YOS (space group Cmce) / r²SCAN / electron Frohlich coupling: 2.08 / electron polaron binding: 103 meV / electron polaron mass: 1.2 m_e / hole Frohlich coupling: 1.72 / hole polaron binding: 85 meV / hole polaron mass: 0.92 m_e
CaAl2O4 (space group P21/m) / HSE06 with spin-orbit coupling where it matters, over all directions / mean electron mass: 0.78 electron masses
Zr2TaSe6 (space group C2/m) / r²SCAN / density of states within about 0.2 eV of the Fermi level: 0.326 states/eV per atom
SrYCuTeS2 (space group Cmcm) / r2SCAN + SOC / valence spin splitting: 0.00 meV / valence spin splitting coefficient α: 0.00 eV Å / conduction spin splitting: 0.00 meV / conduction spin splitting coefficient α: 0.00 eV Å
La2ZnPdO6 (space group P21/c), at 600 K / r²SCAN / lattice thermal conductivity: 2.2 W/(m K) / isotopically pure lattice thermal conductivity: 2.2 W/(m K) / lattice thermal conductivity in 100 nm grains: 1.8 W/(m K) / lattice thermal diffusivity: 0.69 mm²/s / isochoric heat capacity: 3.14 MJ/(m³ K) / heat capacity weighted anharmonic linewidth percent of frequency: 6.2
Rh2PdZn3 (space group P4/mmm), (100) biaxial strain, ε∥ = +1%, ε⊥ = 0 / PBEsol+DMFT / largest lasting moment of a d shell in the paramagnet: 0.064 μB / largest instantaneous moment of a d shell: 1.047 μB / mass enhancement of the quasiparticles: 1.133
AgScF4 (space group P4/mmm) / RPA@r2SCAN / energy of formation: -3.07 eV per atom
CaIrZn (space group Imma) / r²SCAN / states at Fermi level with spin-orbit coupling: 0.65 per eV per atom / cohesive energy with spin-orbit coupling: 3.79 eV/atom
NaCu2UCl8 (space group P-1) / r2SCAN+U / sizes of spin moments (with spin-orbit coupling, Cu): 0.36 μB / sizes of spin moments (with spin-orbit coupling, U): 1.75 μB
SnGeS3 (space group P21/c), S on the Sn site / HSE06 (remark: further charges may be stable) / transition level above valence band (+2/0): 0.20 eV / transition level below conduction band (+2/0): 1.97 eV
C11b Ti2Pd / v2-sregTM / density of states within about 0.2 eV of the Fermi level: 0.633 states/eV per atom / mean Fermi velocity: 4.182 10⁵ m/s
Mn5GaSe8 (space group F-43m) / r²SCAN / shear modulus: 18.3 GPa / Young's modulus: 50.2 GPa / Poisson ratio: 0.37 / density: 5.23 g/cm³ / hydrostatic bulk modulus: 63.7 GPa / universal anisotropy index: 2.4